Computed values

Task: estimate the r2SCAN result for ScTi<sub>3</sub>Rh<sub>12</sub> (space group P4/mmm, no. 123).
Answer: unit cell volume (16 atoms) 226.6 Å³

Task: estimate the r2SCAN result for IrSbS (space group Pca21).
Answer: unit cell volume 224.1 Å³ and number of formula units Z 4

Task: estimate the LDA result for MnNi (space group Amm2, no. 38).
Answer: unit cell volume (4 atoms) 39.88 Å³

Q: What does r2SCAN give for Hf7ZrO16 (space group P1)?
A: The unit cell volume is 267.8 Å³ and the number of formula units Z is 1.

Q: What does PET-OMat-S (machine-learned potential) give for Ni<sub>7</sub>Cu<sub>2</sub> (space group P-31m, no. 162)?
A: The unit cell volume is 98.55 Å³ and the number of formula units Z is 1.

Q: What does HSE06 give for CaLaCuTe<sub>3</sub> (space group P2<sub>1</sub>/m, no. 11)?
A: The unit cell volume (12 atoms) is 383.9 Å³.

Q: What does r2SCAN give for damiaoite (PtIn<sub>2</sub>)?
A: The unit cell volume (12 atoms) is 263.5 Å³.

Task: estimate the PBE result for VWCAs (space group R3m).
Answer: unit cell volume (hexagonal axes) 154.9 Å³ and number of atoms in the cell 12

Q: What does HSEsol give for Sr2AuSn (space group Amm2)?
A: The unit cell volume (Z = 2) is 257.7 Å³ and the volume per atom is 32.21 Å³.

Task: estimate the PET-MAD-S 1.6 (machine-learned potential) result for TaGe2 (space group P6222).
Answer: unit cell volume (9 atoms) 143.3 Å³ and volume per atom 15.92 Å³

Q: What does MACE-MPA-0 (machine-learned potential) give for Cs<sub>3</sub>Rb<sub>3</sub>Au<sub>2</sub>Br<sub>4</sub> (space group C2/m, no. 12)?
A: The unit cell volume is 1094 Å³ and the number of formula units Z is 2.

Q: What does rMS-RPBEl give for CsKSe (space group P4/nmm, no. 129)?
A: The unit cell volume (6 atoms) is 265.3 Å³ and the volume per atom is 44.21 Å³.

Task: estimate the PBEsol result for Mn<sub>4</sub>TiS<sub>8</sub> (space group C2/m, no. 12).
Answer: unit cell volume 398.8 Å³ and number of atoms in the cell 26

Q: What does r2SCAN give for PbS (space group R3m, no. 160)?
A: The unit cell volume (hexagonal axes, 54 atoms) is 2253 Å³.

Task: estimate the PET-OMAD-S (machine-learned potential) result for VMoN (space group P4/nmm, no. 129).
Answer: unit cell volume (Z = 2) 64.82 Å³ and volume per atom 10.80 Å³

Q: What does LDA give for GaBAsP (space group R3m, no. 160)?
A: The unit cell volume (hexagonal axes) is 200.2 Å³ and the number of formula units Z is 3.